Calculated properties

DFT (r2SCAN) gives Y7LaO12 (#24) an average Bader volume of La of 19.2 Å3, an average Bader volume of Y of 13.0 Å3 and an average Bader volume of O of 16.4 Å3.